DFT results

Formula	Symmetry	Functional	Remark	Result
hexagonal Pt2InSb	#187	r²SCAN+rVV10	-	magnetic moment 0.00 μB per formula unit
rhombohedral In2Ge2S3	#160	r²SCAN+rVV10	-	net magnetic moment 0.00 μB per formula unit
triclinic NiGa3V4O16	#2	r²SCAN+U	the magnetic order is undecided	magnetic moment 1.00 μB per formula unit
rhombohedral RuInF6	#166	MGGAC	not the ground state	net magnetic moment 3.00 μB/formula unit
BaTaRhO6	P312	DFT (PBEsol)	other calculations of this phase find no net moment	net moment per formula unit 2.00 μB
hexagonal TiNb2AlB8	#191	r2SCAN meta-GGA	-	magnetic moment per formula unit 0.00 μB
tetragonal Li3PO4	#121	r2SCAN meta-GGA	-	magnetic moment 0.00 μB/formula unit
orthorhombic Na2CdBr4	#65	r²SCAN+rVV10	-	total spin moment 0.00 μB/formula unit
orthorhombic WPt2	#71	r2SCAN meta-GGA	-	total spin moment 0.00 μB per formula unit
UAsTe	P4/nmm	DFT (PBE)	-	net magnetic moment 2.40 μB per formula unit
NiAs-type VP	P63/mmc	r²SCAN+rVV10	-	net magnetisation 0.00 μB per formula unit
α-TiNBr	-	HSE06+D3	-	total spin moment 0.00 μB per formula unit
CsYSe2	P63/mmc	r2SCAN meta-GGA	-	total magnetic moment per formula unit 0.00 μB
rhombohedral Ag3Sc3NpS8	#166	r2SCAN meta-GGA	-	total magnetic moment per formula unit 3.0 μB
rhombohedral Ag2OsBr6	#148	r2SCAN meta-GGA	-	magnetic moment per formula unit 0.00 μB
triclinic SbAs7	#1	r2SCAN meta-GGA	-	net magnetisation 0.00 μB per formula unit
PbCuF3	P63	r²SCAN+rVV10	-	net moment per formula unit 0.00 μB
rhombohedral ThHBr2	#160	r²SCAN+rVV10	-	total magnetic moment per formula unit 0.00 μB
orthorhombic WNiSi	#62	r2SCAN meta-GGA	-	net magnetic moment 0.00 μB per formula unit
monoclinic Si13As9	#12	r2SCAN meta-GGA	-	net magnetisation 0.00 μB per formula unit
cubic Ba2PtNiO6	#225	AM05	-	net moment m per formula unit 4.06 μB
cubic LiHS	#198	r2SCAN meta-GGA	-	net magnetisation 0.00 μB per formula unit
orthorhombic Y12Co5Al	#71	r2SCAN meta-GGA	-	magnetic moment 0.00 μB/formula unit
rhombohedral LiFeZr2O6	#146	PBEsol+SOC	another spin order may be lower	magnetic moment 5.00 μB per formula unit